Simulation summary

* Ti-Rh-Co compound Ti₄RhCo in P4/mmm, no. 123: PBEsol+DMFT electronic specific heat coefficient 12.486 mJ/(mol K²)